DFT results

Calculations on Y3InN2 in P63/mmc with phonons alone in r²SCAN, at 300 K yield a r2SCAN electron mean free path at 300 K, including any spin-orbit correction of 6.3 nm and an electron-phonon resistivity ρe-ph at T = 300 K of 34.90 uOhm cm.